First-principles data

Calculations on Na2Sb4O11 [R-3c, #167] with DFT-r2SCAN yield a net magnetic moment of 0.00 μB per formula unit.
With r²SCAN+D4, we obtain for ZrH4Si2O4 [P-4m2, #115] a net magnetic moment of 0.00 μB per formula unit.
Calculations on CuFeOS [P3m1] with DFT-PBE (remark: not the ground state) yield a net magnetic moment of 4.35 μB per formula unit.
Calculations on LiBi(CO3)2 [Pmc2_1, #26] with DFT-r2SCAN yield a net magnetic moment of 0.00 μB per formula unit.
With r²SCAN+rVV10, we obtain for ThSe2 [Pnma, #62] a net magnetic moment of 0.00 μB per formula unit.
With r²SCAN+rVV10, we obtain for Ti2Ru4SnGe [I4_1/amd, #141] a net magnetic moment of 0.00 μB per formula unit.
With r²SCAN+U, we obtain for CdFeF4 [P2/c, #13] a net magnetic moment of 0.00 μB per formula unit.
With r²SCAN+rVV10, we obtain for Na3Bi2USe6 [C2/m, #12] a net magnetic moment of 0.00 μB per formula unit.
With DFT-HSE06, we obtain for CsSmZnTe3 [Cmcm] (remark: 4f moments left out) a net magnetic moment of 0.00 μB per formula unit.
With r²SCAN+U, we obtain for Co2O(AsO4) [C2/c, #15] a net magnetic moment of 0.00 μB per formula unit.
Calculations on Li3MnSb2 [Ibam, #72] with DFT-r2SCAN yield a net magnetic moment of 4.00 μB per formula unit.
With DFT-r2SCAN, we obtain for TaVW2 [Fm-3m, #225] a net magnetic moment of 0.00 μB per formula unit.
With DFT-r2SCAN, we obtain for Li4V5Cr3O16 [Cm, #8] (remark: another spin order may be lower) a net magnetic moment of 15.01 μB per formula unit.
Calculations on SbH2SCl3 [P2_1/m, #11] with r²SCAN+D4 yield a net magnetic moment of 0.00 μB per formula unit.
With r²SCAN+rVV10, we obtain for orthorhombic As2O5 a net magnetic moment of 0.00 μB per formula unit.
With r²SCAN+U, we obtain for normal spinel MnGa2O4 a net magnetic moment of 0.00 μB per formula unit.